DFT results

## LiTl3S2 [C2/m]
r2SCAN+rVV10 results
mean Bader effective charge QB of Li: 0.88 e
mean Bader effective charge QB of Tl: 0.48 e
mean Bader effective charge QB of S: -1.15 e

## MgScCuPt [P4mm]
rSCAN results
V/N: 16.6 Å³ per atom

## MgBe2Al2N4 [P-3m1]
HSE06 hybrid DFT results
computed smallest direct gap: 4.13 eV
density ρ: 3.20 g/cm^3
energy relative to competing phases: 89 meV atom⁻¹

## ZnNiSnO4 [Imma], T = 300 K
r2SCAN+U results
cutoff frequency for 50% of the phonon heat transport: 62 cm^-1
cutoff frequency for 90% of the phonon heat transport: 129 cm^-1